Compound & Symmetry & Method & Result \\
\hline
palladium rhodium selenide PdRh$_{2}$Se$_{4}$ & Fd$\bar{3}$m, No. 227 & r²SCAN & nearest neighbours (Pd–Se) 2.46 Å; nearest neighbours (Rh–Se) 2.49 Å \\
Y2CoSn4 & Amm2 & r²SCAN & nearest neighbours (Co–Sn) 2.43 Å; nearest neighbours (Sn–Sn) 2.94 Å; nearest neighbours (Y–Sn) 3.20 Å \\
Y6CTe2 & P21/c & r²SCAN+rVV10 & nearest neighbours (Y–C) 2.47 Å; nearest neighbours (Y–Te) 3.04 Å \\
Au3In2Sb2 & C2/m & r²SCAN & nearest neighbours (Au–Sb) 2.73 Å; nearest neighbours (Au–In) 2.77 Å \\
Tb5Si3C & P63/mcm & r²SCAN & nearest neighbours (Tb–C) 2.48 Å; nearest neighbours (Tb–Si) 3.02 Å \\
InGa$_{9}$Al$_{2}$ intermetallic & P4/mmm, No. 123 & r²SCAN & nearest neighbours (Ga–Al) 2.83 Å; nearest neighbours (Ga–Ga) 2.83 Å; nearest neighbours (In–Ga) 2.83 Å \\
CaMgCu17 & R3m & r²SCAN & nearest neighbours (Cu–Cu) 2.41 Å; nearest neighbours (Mg–Cu) 2.94 Å; nearest neighbours (Ca–Cu) 2.98 Å \\
rubidium thallium mercury bromide RbTl$_{2}$HgBr$_{5}$ & I4/mcm, No. 140 & r²SCAN+rVV10 & nearest neighbours (Hg–Br) 2.63 Å; nearest neighbours (Tl–Br) 3.22 Å; nearest neighbours (Rb–Br) 3.58 Å \\
lithium silver zirconium sulfide Li$_{3}$AgZr$_{2}$S$_{6}$ & C2/m, No. 12 & r²SCAN & nearest neighbours (Zr–S) 2.41 Å; nearest neighbours (Li–S) 2.57 Å; nearest neighbours (Ag–S) 2.72 Å \\
SnS (tin monosulfide) & Fddd, No. 70 & r²SCAN+rVV10 & nearest neighbours (Sn–S) 2.65 Å \\
C$_{26}$H$_{40}$O$_{2}$ & P$\bar{1}$, No. 2 & r²SCAN+rVV10 & nearest neighbours (C–H) 1.08 Å; nearest neighbours (C–O) 1.35 Å; nearest neighbours (C–C) 1.37 Å \\
W$_{2}$RhPt$_{5}$ intermetallic & Amm2, No. 38 & r²SCAN & nearest neighbours (Pt–Pt) 2.67 Å; nearest neighbours (Rh–Pt) 2.67 Å; nearest neighbours (W–Pt) 2.74 Å; nearest neighbours (W–Rh) 2.74 Å \\
F2 Fr3 I1 & Immm, No. 71 & r²SCAN+rVV10 & nearest neighbours (Fr–F) 2.90 Å; nearest neighbours (Fr–I) 3.97 Å \\
LaAu$_{2}$Al$_{5}$ intermetallic & Immm, No. 71 & r²SCAN & nearest neighbours (Au–Al) 2.50 Å; nearest neighbours (La–Au) 3.27 Å \\
sodium cadmium manganese bromide Na$_{2}$CdMnBr$_{6}$ & R3, No. 146 & r²SCAN+U+rVV10 & nearest neighbours (Mn–Br) 2.67 Å; nearest neighbours (Cd–Br) 2.74 Å; nearest neighbours (Na–Br) 2.86 Å \\
cesium platinum carbide Cs$_{2}$PtC$_{2}$ & P$\bar{3}$m1, No. 164 & r²SCAN & nearest neighbours (C–C) 1.27 Å; nearest neighbours (Pt–C) 1.97 Å; nearest neighbours (Cs–C) 3.33 Å \\
FePt (iron platinum) & Cm, No. 8 & r²SCAN & nearest neighbours (Fe–Pt) 2.58 Å; nearest neighbours (Fe–Fe) 2.61 Å \\
ordered Sc$_{4.5}$In$_{1.5}$N & P$\bar{3}$m1, No. 164 & r²SCAN & nearest neighbours (Sc–N) 2.22 Å; nearest neighbours (Sc–In) 3.17 Å \\
BaPtZn$_{2}$Sn intermetallic & I4mm, No. 107 & r²SCAN & nearest neighbours (Pt–Zn) 2.60 Å; nearest neighbours (Pt–Sn) 2.68 Å; nearest neighbours (Ba–Zn) 3.46 Å \\
calcium magnesium palladium antimonide Ca$_{2}$MgPd$_{3}$Sb$_{4}$ & P$\bar{4}$m2, No. 115 & r²SCAN & nearest neighbours (Pd–Sb) 2.62 Å; nearest neighbours (Mg–Sb) 2.80 Å; nearest neighbours (Ca–Sb) 3.36 Å \\
Pt$_{2}$CuAu$_{8}$ intermetallic & C2/m, No. 12 & r²SCAN & nearest neighbours (Au–Au) 2.81 Å; nearest neighbours (Cu–Au) 2.81 Å; nearest neighbours (Pt–Au) 2.83 Å \\
lanthanum tin sulfide La$_{8}$Sn$_{5}$S & I$\bar{4}$, No. 82 & r²SCAN & nearest neighbours (La–S) 3.06 Å; nearest neighbours (La–Sn) 3.21 Å \\
rhombohedral Li2IrCl6 & R-3 & r²SCAN+rVV10 & nearest neighbours (Ir–Cl) 2.33 Å; nearest neighbours (Li–Cl) 2.51 Å \\
IrAu$_{4}$Zn$_{5}$ intermetallic & P4/mmm, No. 123 & r²SCAN & nearest neighbours (Ir–Zn) 2.60 Å; nearest neighbours (Au–Zn) 2.72 Å \\